DFT results

## intermetallic TiV$_{4}$W in F$\bar{4}$3m, No. 216, (001) in-plane biaxial strain of -2%
PBEsol+DMFT results
Sommerfeld coefficient: 29.424 mJ/(mol K²)

## intermetallic Nb$_{3}$Cr$_{8}$Al in P3m1, No. 156
DFT (r2SCAN) results
E_above_hull: 218 meV per atom
cohesive energy: 4.10 eV/atom
DOS at the Fermi level: 0.56 per eV per atom
bare linear specific-heat coefficient γ$_{b}$: 15.8 mJ/(mol K²)
density: 7.41 g cm⁻³

## intermetallic Co$_{3}$PtAl$_{2}$ in Cm, No. 8
PBEsol+DMFT results
Sommerfeld coefficient: 34.008 mJ/(mol K²)

## intermetallic Sc$_{2}$InAl$_{5}$ in Amm2, No. 38
DFT (r2SCAN) results
E_above_hull: 97 meV per atom
cohesive energy: 3.92 eV/atom
DOS at the Fermi level: 0.47 per eV per atom
bare linear specific-heat coefficient γ$_{b}$: 8.96 mJ/(mol K²)
density: 3.89 g cm⁻³

## ScPSe$_{3}$ in R$\bar{3}$, No. 148
r2SCAN+rVV10 results
E_above_hull: 105 meV per atom
cohesive energy: 4.09 eV/atom
DOS at the Fermi level: 0.40 per eV per atom
bare linear specific-heat coefficient γ$_{b}$: 4.70 mJ/(mol K²)
density: 4.37 g cm⁻³

## iridium osmium telluride (Ir$_{2}$OsTe$_{6}$) in Pnma, No. 62, element: Te
r2SCAN, harmonic, at constant volume results
C$_{V}$(298 K) from r2SCAN harmonic phonons: 214.2 J/(mol K)

## Co2Pd6Cu in P-6m2
DFT (r2SCAN) results
E_above_hull: 74 meV per atom
cohesive energy: 4.19 eV/atom
DOS at the Fermi level: 0.84 per eV per atom
bare linear specific-heat coefficient γ$_{b}$: 17.73 mJ/(mol K²)
density: 10.77 g cm⁻³

## CoS in C2/m
r2SCAN+rVV10 results
vibrational entropy at 50 K: 5.4 J/(mol K)
vibrational entropy at 100 K: 16.0 J/(mol K)
vibrational entropy at 200 K: 37.4 J/(mol K)
vibrational entropy at 298 K: 54.0 J/(mol K)
vibrational entropy at 600 K: 86.6 J/(mol K)
vibrational entropy at 1000 K: 111.6 J/(mol K)
observed: CoS (P63/mmc): standard entropy 55 J/(mol K)